{"formula": "La2Ru2B2C", "sg": "C2/m", "xc": "r2SCAN meta-GGA", "intraband plasma frequency [eV]": 2.81, "root-mean-square Fermi velocity [×10⁵ m/s]": 3.39, "product of resistivity and mean free path [×10⁻¹⁶ Ω m²]": 23.0, "smallest principal plasma frequency [eV]": 1.71, "highest plasma frequency ω_p in any direction [eV]": 3.55, "figure of merit ρλ along the optimal transport axis [×10⁻¹⁶ Ω m²]": 15.4}
{"formula": "La6FeCu2", "sg": "P2_1/c", "xc": "r2SCAN meta-GGA", "intraband plasma frequency [eV]": 1.85, "root-mean-square Fermi velocity [×10⁵ m/s]": 1.95, "product of resistivity and mean free path [×10⁻¹⁶ Ω m²]": 30.6, "smallest principal plasma frequency [eV]": 1.76, "highest plasma frequency ω_p in any direction [eV]": 1.93, "figure of merit ρλ along the optimal transport axis [×10⁻¹⁶ Ω m²]": 29.0}
{"formula": "CaAuGa5", "sg": "P4/mmm", "xc": "r2SCAN meta-GGA", "intraband plasma frequency [eV]": 6.29, "root-mean-square Fermi velocity [×10⁵ m/s]": 9.37, "product of resistivity and mean free path [×10⁻¹⁶ Ω m²]": 12.3, "smallest principal plasma frequency [eV]": 5.47, "highest plasma frequency ω_p in any direction [eV]": 6.67, "figure of merit ρλ along the optimal transport axis [×10⁻¹⁶ Ω m²]": 11.2}
{"formula": "Cu6MgS6", "sg": "R-3m", "xc": "r2SCAN meta-GGA", "intraband plasma frequency [eV]": 2.77, "root-mean-square Fermi velocity [×10⁵ m/s]": 3.57, "product of resistivity and mean free path [×10⁻¹⁶ Ω m²]": 23.8, "smallest principal plasma frequency [eV]": 1.07, "highest plasma frequency ω_p in any direction [eV]": 3.31, "figure of merit ρλ along the optimal transport axis [×10⁻¹⁶ Ω m²]": 16.8}
{"formula": "Hf2TiNiIr2Al3", "sg": "Amm2", "xc": "r2SCAN meta-GGA", "intraband plasma frequency [eV]": 1.61, "root-mean-square Fermi velocity [×10⁵ m/s]": 2.90, "product of resistivity and mean free path [×10⁻¹⁶ Ω m²]": 60.5, "smallest principal plasma frequency [eV]": 0.73, "highest plasma frequency ω_p in any direction [eV]": 2.49, "figure of merit ρλ along the optimal transport axis [×10⁻¹⁶ Ω m²]": 27.6}
{"formula": "Ni3Pd3Se8", "sg": "R-3m", "xc": "r2SCAN meta-GGA", "intraband plasma frequency [eV]": 2.82, "root-mean-square Fermi velocity [×10⁵ m/s]": 3.34, "product of resistivity and mean free path [×10⁻¹⁶ Ω m²]": 22.5, "smallest principal plasma frequency [eV]": 2.81, "highest plasma frequency ω_p in any direction [eV]": 2.83, "figure of merit ρλ along the optimal transport axis [×10⁻¹⁶ Ω m²]": 21.7}
{"formula": "VPd4Pt3", "sg": "Immm", "xc": "r2SCAN meta-GGA", "intraband plasma frequency [eV]": 3.84, "root-mean-square Fermi velocity [×10⁵ m/s]": 2.92, "product of resistivity and mean free path [×10⁻¹⁶ Ω m²]": 11.1, "smallest principal plasma frequency [eV]": 2.89, "highest plasma frequency ω_p in any direction [eV]": 4.30, "figure of merit ρλ along the optimal transport axis [×10⁻¹⁶ Ω m²]": 9.14}
{"formula": "Y2Pt6Ge", "sg": "C2/m", "xc": "r2SCAN meta-GGA", "intraband plasma frequency [eV]": 3.63, "root-mean-square Fermi velocity [×10⁵ m/s]": 5.09, "product of resistivity and mean free path [×10⁻¹⁶ Ω m²]": 20.1, "smallest principal plasma frequency [eV]": 3.32, "highest plasma frequency ω_p in any direction [eV]": 3.98, "figure of merit ρλ along the optimal transport axis [×10⁻¹⁶ Ω m²]": 16.5}
{"formula": "La3YSc3Se8", "sg": "R-3m", "xc": "r2SCAN+rVV10", "intraband plasma frequency [eV]": 3.39, "root-mean-square Fermi velocity [×10⁵ m/s]": 5.02, "product of resistivity and mean free path [×10⁻¹⁶ Ω m²]": 23.2, "smallest principal plasma frequency [eV]": 3.04, "highest plasma frequency ω_p in any direction [eV]": 3.55, "figure of merit ρλ along the optimal transport axis [×10⁻¹⁶ Ω m²]": 21.2}
{"formula": "Mg2Ni5GaB2", "sg": "P4/mbm", "xc": "r2SCAN meta-GGA", "intraband plasma frequency [eV]": 3.85, "root-mean-square Fermi velocity [×10⁵ m/s]": 3.03, "product of resistivity and mean free path [×10⁻¹⁶ Ω m²]": 12.3, "smallest principal plasma frequency [eV]": 2.90, "highest plasma frequency ω_p in any direction [eV]": 5.25, "figure of merit ρλ along the optimal transport axis [×10⁻¹⁶ Ω m²]": 7.99}
{"formula": "Ti8NiAg3", "sg": "P4/mmm", "xc": "r2SCAN meta-GGA", "intraband plasma frequency [eV]": 2.77, "root-mean-square Fermi velocity [×10⁵ m/s]": 3.08, "product of resistivity and mean free path [×10⁻¹⁶ Ω m²]": 21.5, "smallest principal plasma frequency [eV]": 2.60, "highest plasma frequency ω_p in any direction [eV]": 2.86, "figure of merit ρλ along the optimal transport axis [×10⁻¹⁶ Ω m²]": 20.6}
{"formula": "MnFe2Zn6", "sg": "C2/m", "xc": "r2SCAN meta-GGA", "intraband plasma frequency [eV]": 6.07, "root-mean-square Fermi velocity [×10⁵ m/s]": 7.70, "product of resistivity and mean free path [×10⁻¹⁶ Ω m²]": 12.1, "smallest principal plasma frequency [eV]": 5.67, "highest plasma frequency ω_p in any direction [eV]": 6.36, "figure of merit ρλ along the optimal transport axis [×10⁻¹⁶ Ω m²]": 10.9}
{"formula": "LaFeSi2", "sg": "P-1", "xc": "r2SCAN meta-GGA", "intraband plasma frequency [eV]": 2.05, "root-mean-square Fermi velocity [×10⁵ m/s]": 2.74, "product of resistivity and mean free path [×10⁻¹⁶ Ω m²]": 34.5, "smallest principal plasma frequency [eV]": 1.62, "highest plasma frequency ω_p in any direction [eV]": 2.33, "figure of merit ρλ along the optimal transport axis [×10⁻¹⁶ Ω m²]": 27.8}
{"formula": "SrMnAl4", "sg": "Pmma", "xc": "r2SCAN meta-GGA", "intraband plasma frequency [eV]": 3.09, "root-mean-square Fermi velocity [×10⁵ m/s]": 4.46, "product of resistivity and mean free path [×10⁻¹⁶ Ω m²]": 26.2, "smallest principal plasma frequency [eV]": 2.86, "highest plasma frequency ω_p in any direction [eV]": 3.23, "figure of merit ρλ along the optimal transport axis [×10⁻¹⁶ Ω m²]": 24.1}
{"formula": "Ta4W3Pt", "sg": "Pmmm", "xc": "r2SCAN meta-GGA", "intraband plasma frequency [eV]": 4.48, "root-mean-square Fermi velocity [×10⁵ m/s]": 4.99, "product of resistivity and mean free path [×10⁻¹⁶ Ω m²]": 13.3, "smallest principal plasma frequency [eV]": 4.30, "highest plasma frequency ω_p in any direction [eV]": 4.63, "figure of merit ρλ along the optimal transport axis [×10⁻¹⁶ Ω m²]": 11.8}
{"formula": "strontium monosilicide", "sg": "Cmcm", "xc": "r2SCAN meta-GGA", "intraband plasma frequency [eV]": 2.25, "root-mean-square Fermi velocity [×10⁵ m/s]": 3.62, "product of resistivity and mean free path [×10⁻¹⁶ Ω m²]": 37.6, "smallest principal plasma frequency [eV]": 1.52, "highest plasma frequency ω_p in any direction [eV]": 2.61, "figure of merit ρλ along the optimal transport axis [×10⁻¹⁶ Ω m²]": 30.2}
{"formula": "CaMg12", "sg": "I4/mmm", "xc": "r2SCAN meta-GGA", "intraband plasma frequency [eV]": 4.70, "root-mean-square Fermi velocity [×10⁵ m/s]": 7.22, "product of resistivity and mean free path [×10⁻¹⁶ Ω m²]": 17.2, "smallest principal plasma frequency [eV]": 4.40, "highest plasma frequency ω_p in any direction [eV]": 5.26, "figure of merit ρλ along the optimal transport axis [×10⁻¹⁶ Ω m²]": 14.9}
{"formula": "TiCuZn11", "sg": "C2/m", "xc": "r2SCAN meta-GGA", "intraband plasma frequency [eV]": 4.20, "root-mean-square Fermi velocity [×10⁵ m/s]": 6.53, "product of resistivity and mean free path [×10⁻¹⁶ Ω m²]": 19.9, "smallest principal plasma frequency [eV]": 3.65, "highest plasma frequency ω_p in any direction [eV]": 4.98, "figure of merit ρλ along the optimal transport axis [×10⁻¹⁶ Ω m²]": 15.1}
{"formula": "ZrPt5Zn4", "sg": "P4/mmm", "xc": "r2SCAN meta-GGA", "intraband plasma frequency [eV]": 5.34, "root-mean-square Fermi velocity [×10⁵ m/s]": 6.40, "product of resistivity and mean free path [×10⁻¹⁶ Ω m²]": 12.2, "smallest principal plasma frequency [eV]": 4.64, "highest plasma frequency ω_p in any direction [eV]": 5.66, "figure of merit ρλ along the optimal transport axis [×10⁻¹⁶ Ω m²]": 10.1}
{"formula": "Ca5PdGa2", "sg": "I4/mcm", "xc": "r2SCAN meta-GGA", "intraband plasma frequency [eV]": 2.33, "root-mean-square Fermi velocity [×10⁵ m/s]": 3.00, "product of resistivity and mean free path [×10⁻¹⁶ Ω m²]": 30.0, "smallest principal plasma frequency [eV]": 2.28, "highest plasma frequency ω_p in any direction [eV]": 2.43, "figure of merit ρλ along the optimal transport axis [×10⁻¹⁶ Ω m²]": 28.5}
{"formula": "La11Ni4Al9", "sg": "Cmmm", "xc": "r2SCAN meta-GGA", "intraband plasma frequency [eV]": 2.39, "root-mean-square Fermi velocity [×10⁵ m/s]": 3.01, "product of resistivity and mean free path [×10⁻¹⁶ Ω m²]": 28.4, "smallest principal plasma frequency [eV]": 1.60, "highest plasma frequency ω_p in any direction [eV]": 3.46, "figure of merit ρλ along the optimal transport axis [×10⁻¹⁶ Ω m²]": 14.4}
{"formula": "Co2Al9", "sg": "P2_1/c", "xc": "r2SCAN meta-GGA", "intraband plasma frequency [eV]": 3.14, "root-mean-square Fermi velocity [×10⁵ m/s]": 4.81, "product of resistivity and mean free path [×10⁻¹⁶ Ω m²]": 26.4, "smallest principal plasma frequency [eV]": 2.41, "highest plasma frequency ω_p in any direction [eV]": 3.85, "figure of merit ρλ along the optimal transport axis [×10⁻¹⁶ Ω m²]": 18.4}
{"formula": "RbCoNp2S4", "sg": "Cmcm", "xc": "r2SCAN meta-GGA", "intraband plasma frequency [eV]": 1.15, "root-mean-square Fermi velocity [×10⁵ m/s]": 2.48, "product of resistivity and mean free path [×10⁻¹⁶ Ω m²]": 101, "smallest principal plasma frequency [eV]": 0.36, "highest plasma frequency ω_p in any direction [eV]": 1.83, "figure of merit ρλ along the optimal transport axis [×10⁻¹⁶ Ω m²]": 40.4}
{"formula": "Cr2RhN", "sg": "R3m", "xc": "r2SCAN meta-GGA", "intraband plasma frequency [eV]": 2.39, "root-mean-square Fermi velocity [×10⁵ m/s]": 2.11, "product of resistivity and mean free path [×10⁻¹⁶ Ω m²]": 20.6, "smallest principal plasma frequency [eV]": 1.58, "highest plasma frequency ω_p in any direction [eV]": 2.71, "figure of merit ρλ along the optimal transport axis [×10⁻¹⁶ Ω m²]": 17.3}
{"formula": "Au7Al", "sg": "Fm-3m", "xc": "r2SCAN meta-GGA", "intraband plasma frequency [eV]": 6.98, "root-mean-square Fermi velocity [×10⁵ m/s]": 10.6, "product of resistivity and mean free path [×10⁻¹⁶ Ω m²]": 11.2}
{"formula": "Nb3PdCu", "sg": "I4mm", "xc": "r2SCAN meta-GGA", "intraband plasma frequency [eV]": 4.33, "root-mean-square Fermi velocity [×10⁵ m/s]": 4.34, "product of resistivity and mean free path [×10⁻¹⁶ Ω m²]": 12.8, "smallest principal plasma frequency [eV]": 3.14, "highest plasma frequency ω_p in any direction [eV]": 4.81, "figure of merit ρλ along the optimal transport axis [×10⁻¹⁶ Ω m²]": 10.1}
{"formula": "Zr4PtZn", "sg": "I422", "xc": "r2SCAN meta-GGA", "intraband plasma frequency [eV]": 3.11, "root-mean-square Fermi velocity [×10⁵ m/s]": 2.95, "product of resistivity and mean free path [×10⁻¹⁶ Ω m²]": 16.1, "smallest principal plasma frequency [eV]": 2.61, "highest plasma frequency ω_p in any direction [eV]": 3.92, "figure of merit ρλ along the optimal transport axis [×10⁻¹⁶ Ω m²]": 10.9}
{"formula": "Sr3IrIn", "sg": "Pmmn", "xc": "r2SCAN meta-GGA", "intraband plasma frequency [eV]": 2.44, "root-mean-square Fermi velocity [×10⁵ m/s]": 3.33, "product of resistivity and mean free path [×10⁻¹⁶ Ω m²]": 31.1, "smallest principal plasma frequency [eV]": 1.72, "highest plasma frequency ω_p in any direction [eV]": 2.77, "figure of merit ρλ along the optimal transport axis [×10⁻¹⁶ Ω m²]": 24.2}
{"formula": "Pd2AgAu", "sg": "P4/mmm", "xc": "r2SCAN meta-GGA", "intraband plasma frequency [eV]": 6.02, "root-mean-square Fermi velocity [×10⁵ m/s]": 7.07, "product of resistivity and mean free path [×10⁻¹⁶ Ω m²]": 11.0, "smallest principal plasma frequency [eV]": 5.90, "highest plasma frequency ω_p in any direction [eV]": 6.24, "figure of merit ρλ along the optimal transport axis [×10⁻¹⁶ Ω m²]": 10.9}
{"formula": "W2Ni5Pt5", "sg": "C2/m", "xc": "r2SCAN meta-GGA", "intraband plasma frequency [eV]": 2.72, "root-mean-square Fermi velocity [×10⁵ m/s]": 2.21, "product of resistivity and mean free path [×10⁻¹⁶ Ω m²]": 17.1, "smallest principal plasma frequency [eV]": 2.34, "highest plasma frequency ω_p in any direction [eV]": 2.91, "figure of merit ρλ along the optimal transport axis [×10⁻¹⁶ Ω m²]": 15.4}
{"formula": "SrCaMgZn", "sg": "P4mm", "xc": "r2SCAN meta-GGA", "intraband plasma frequency [eV]": 4.43, "root-mean-square Fermi velocity [×10⁵ m/s]": 5.41, "product of resistivity and mean free path [×10⁻¹⁶ Ω m²]": 15.2, "smallest principal plasma frequency [eV]": 4.04, "highest plasma frequency ω_p in any direction [eV]": 4.61, "figure of merit ρλ along the optimal transport axis [×10⁻¹⁶ Ω m²]": 14.9}
{"formula": "SrAg6Zn2", "sg": "P4/mmm", "xc": "r2SCAN meta-GGA", "intraband plasma frequency [eV]": 5.35, "root-mean-square Fermi velocity [×10⁵ m/s]": 7.88, "product of resistivity and mean free path [×10⁻¹⁶ Ω m²]": 14.4, "smallest principal plasma frequency [eV]": 4.63, "highest plasma frequency ω_p in any direction [eV]": 5.68, "figure of merit ρλ along the optimal transport axis [×10⁻¹⁶ Ω m²]": 12.9}